According to HSE06 + SOC, p-type carriers in Na4O12Ti5 (space group C2/m) has a highest power factor over relaxation time (300 K) of 11 ×10¹⁰ W/(m K² s).
According to CCSD(T) embedded in RPA+, iron interstitial migration in bulk 2H-moly disulfide (q = +1, unpaired electrons: 3) (remark: The program warned of gap_may_close; The program warned of embedding_open_shell_cut and gap_may_close; this method missed its lab check) has a migration barrier (within the (0 0 1) plane) of 0.46 eV.
According to r2SCAN+U, Ba4Cu5O14PdY2 (space group Fmmm) has a net moment of 0.05 μB/atom.
According to DFT (PBEsol), ordered Mg0.2Cd0.8Se (space group R3m) (under biaxial strain of -1.2% in the (0001) plane) has a lowest optical phonon at the zone centre (negative if imaginary) of 23.37 cm⁻¹.
According to r2SCAN with HSE06 band edges, interstitial H in CaY2O4 (space group Cmcm) (in the growth that favours it most) has a formation energy with Fermi level at valence band top (charge +1) of -2.18 eV and a formation energy with Fermi level at valence band top (charge -1) of 5.55 eV.
According to HSE06 hybrid DFT, CdIn3AsTe4 (space group P1) has a least vertical distance from the electrons' band to the next, near its edge, in HSE06, up to 5 eV of 2.06 eV.
According to r2SCAN meta-GGA, a (111)-oriented CuFeSbTi surface (space group F-43m) has a surface energy of 0.68 J/m2.
At the r2SCAN meta-GGA level, triclinic samarium orthoborate (T = 600 K) shows a frequency below which heat is carried (50%) of 61 cm-1 and a frequency below which heat is carried (90%) of 204 cm-1.
At the r2SCAN+rVV10 level, a random alloy of Ge0.257Sr0.743Te (space group Fm-3m) shows a mixing energy of 60.9 meV/atom, an interaction parameter of 0.638 eV per shared site, a density of 5.00 g/cm³ and a volume above Vegard's law of 3.1 %.
According to r2SCAN+U, MgMnO3 (space group Pnma) has an energy above hull of 71 meV/atom and a density of 4.64 g/cm³.
According to r2SCAN meta-GGA, GeO2V (space group R-3m) has a net moment of 0.00 μB/atom.
At the r2SCAN+U level, La2MnO6Rh (space group C2/m) shows a Curie Weiss temperature of 9.4 K.